Calculated properties

Q: What does r2SCAN give for triclinic Ba2V2O7 (#2)?
A: The ΔE_hull is 0.0 meV/atom, the cohesive energy (E_coh) is 6.08 eV per atom and the mass density is 4.50 g/cm^3.

Task: estimate the r2SCAN result for trigonal Ba3MgPa2O9 (#164).
Answer: heat of formation -3.5 eV per atom